{"compound": "Na2Mn2O3", "space_group": "No. 96", "method": "r²SCAN+U", "occupation n_3d per Mn atom": 5.2, "occupied Mn 3d band centre relative to the VBM [eV]": -2.72, "occupation n_2p per O atom": 5.3, "occupied O 2p band centre relative to the VBM [eV]": -3.17}
{"compound": "P4_2/mnm IrO2(110) grown on I4/mmm Gd2BiO2(103)", "method": "r²SCAN+rVV10", "W_sep [J/m2]": 2.46, "shortest nearest-neighbor distance across the interface [angstrom]": 2.04, "Φ(IrO2) − Φ(Gd2BiO2) [eV]": 2.34}
{"compound": "TiSnTe4", "space_group": "No. 82", "method": "DFT (PBEsol)", "lowest zone-center optical phonon frequency (negative if imaginary) [cm^-1]": 30.47}
{"compound": "Mg3CrH8", "space_group": "No. 19", "method": "HSE06 hybrid DFT", "computed VBM–CBM gap [eV]": 3.28}
{"compound": "La2Ni2Ir", "space_group": "No. 71", "method": "r2SCAN meta-GGA", "dNN(Ni–Ni) [angstrom]": 2.42, "nearest-neighbour Ni–Ir distance [angstrom]": 2.60, "nearest-neighbour La–Ni distance [angstrom]": 2.92}
{"compound": "Tl2CuCdCl5", "space_group": "No. 36", "method": "r²SCAN+rVV10", "occupied Cd 4d band centre relative to the VBM [eV]": -9.05, "occupation n_3p per Cl atom": 5.5, "occupied Cl 3p band centre relative to the VBM [eV]": -4.05}
{"compound": "Ag2Te", "space_group": "No. 19", "method": "r²SCAN+SOC", "remark": "The undoped crystal's own electrons and holes change the coefficient by 10 μV/K or more up to 10²⁰ per cm³ at 300 K, up to 10²⁰ at 600 K and up to 10²⁰ at 900 K, and the second set's often at heavier doping and lower temperature too. Those values, of which some even have their sign reversed, hang on the overlap, and on giving electrons and holes the same relaxation time. r2SCAN can close a real gap. HSE06 gives these bands no gap", "intrinsic conductivity normalised by the relaxation time τ at room temperature [×10¹⁸ per Ω m s]": 4.9, "intrinsic conductivity normalised by the relaxation time τ at 600 K [×10¹⁸ per Ω m s]": 5.8, "intrinsic conductivity normalised by the relaxation time τ at 900 K [×10¹⁸ per Ω m s]": 7.1}
{"compound": "RbAgBiF5", "space_group": "No. 15", "method": "r²SCAN shifted to the HSE06 gap", "static refractive index n(0)": 1.60, "high-frequency relative permittivity": 2.55, "real refractive index (589 nm)": 1.62, "long-wavelength birefringence": 0.033, "birefringence at 589 nm": 0.036, "Vd": 37}